First-principles data

Q: What does r2SCAN+rVV10 give for the 121Sb Mössbauer parameters of tetragonal Ba$_{2}$Sb$_{2}$Te (I4/mmm)?
A: The Sb Mössbauer isomer shift with respect to InSb is -1.24 mm/s, the antimony nuclear quadrupole coupling e²Qq is 22.36 mm/s, the electric field gradient V$_{zz}$ at Sb is -51.0 ×10²¹ V/m² and the antimony electric field gradient (EFG) asymmetry parameter is 0.00.

Task: estimate the r²SCAN result for the 121Sb Mössbauer spectrum of SbP2O7 (P21).
Answer: Sb Mössbauer isomer shift with respect to InSb -3.28 mm/s, antimony nuclear quadrupole coupling e²Qq -1.38 mm/s, electric field gradient V$_{zz}$ at Sb 3.15 ×10²¹ V/m² and antimony electric field gradient (EFG) asymmetry parameter 0.77

Q: What does r²SCAN give for the 121Sb Mössbauer spectrum of Ba2InSbO6 (Fm-3m)?
A: The Sb Mössbauer isomer shift with respect to InSb is 8.38 mm/s and the antimony nuclear quadrupole coupling e²Qq is 0.00 mm/s.

Task: estimate the r²SCAN result for the 121Sb Mössbauer spectrum of SrPd9Sb2 (I41/amd).
Answer: Sb Mössbauer isomer shift with respect to InSb 1.79 mm/s, antimony nuclear quadrupole coupling e²Qq -4.24 mm/s, electric field gradient V$_{zz}$ at Sb 9.68 ×10²¹ V/m² and antimony electric field gradient (EFG) asymmetry parameter 0.49

Task: estimate the r2SCAN+rVV10 result for the 121Sb Mössbauer parameters of orthorhombic Sr$_{3}$SbP (Pnma).
Answer: Sb Mössbauer isomer shift with respect to InSb 1.19 mm/s, antimony nuclear quadrupole coupling e²Qq 2.20 mm/s, electric field gradient V$_{zz}$ at Sb -5.02 ×10²¹ V/m² and antimony electric field gradient (EFG) asymmetry parameter 0.27

Task: estimate the r²SCAN result for the 121Sb Mössbauer parameters of tetragonal Zn$_{2}$Ni$_{5}$Sb (I4/mmm).
Answer: Sb Mössbauer isomer shift with respect to InSb 3.23 mm/s, antimony nuclear quadrupole coupling e²Qq -0.53 mm/s, electric field gradient V$_{zz}$ at Sb 1.21 ×10²¹ V/m² and antimony electric field gradient (EFG) asymmetry parameter 0.00

Q: What does r²SCAN give for the 121Sb Mössbauer parameters of orthorhombic Cu$_{3}$SbS$_{3}$ (P2$_{1}$2$_{1}$2$_{1}$)?
A: The Sb Mössbauer isomer shift with respect to InSb is -4.65 mm/s, the antimony nuclear quadrupole coupling e²Qq is 10.91 mm/s, the electric field gradient V$_{zz}$ at Sb is -24.9 ×10²¹ V/m² and the antimony electric field gradient (EFG) asymmetry parameter is 0.08.

Q: What does r2SCAN+rVV10 give for the 121Sb Mössbauer spectrum of SbF3 (Pnma)?
A: The Sb Mössbauer isomer shift with respect to InSb is -7.46 mm/s, the antimony nuclear quadrupole coupling e²Qq is 15.27 mm/s, the electric field gradient V$_{zz}$ at Sb is -34.8 ×10²¹ V/m² and the antimony electric field gradient (EFG) asymmetry parameter is 0.02.

Q: What does r²SCAN give for the 121Sb Mössbauer spectrum of LiAuSb (F-43m)?
A: The Sb Mössbauer isomer shift with respect to InSb is 0.43 mm/s and the antimony nuclear quadrupole coupling e²Qq is 0.00 mm/s.

Task: estimate the r2SCAN+rVV10 result for the 121Sb Mössbauer spectrum of SbTe2 (Cmce).
Answer: Sb Mössbauer isomer shift with respect to InSb -4.44 mm/s, antimony nuclear quadrupole coupling e²Qq 3.37 mm/s, electric field gradient V$_{zz}$ at Sb -7.69 ×10²¹ V/m² and antimony electric field gradient (EFG) asymmetry parameter 0.84

Q: What does r²SCAN give for the 121Sb Mössbauer spectrum of Nb3CSb (Cmcm)?
A: The Sb Mössbauer isomer shift with respect to InSb is 2.13 mm/s, the antimony nuclear quadrupole coupling e²Qq is 2.26 mm/s, the electric field gradient V$_{zz}$ at Sb is -5.17 ×10²¹ V/m² and the antimony electric field gradient (EFG) asymmetry parameter is 0.16.

Q: What does r²SCAN give for the 121Sb Mössbauer parameters of orthorhombic Au$_{2}$GeSb (Pmmn)?
A: The Sb Mössbauer isomer shift with respect to InSb is -3.25 mm/s, the antimony nuclear quadrupole coupling e²Qq is -1.46 mm/s, the electric field gradient V$_{zz}$ at Sb is 3.32 ×10²¹ V/m² and the antimony electric field gradient (EFG) asymmetry parameter is 0.41.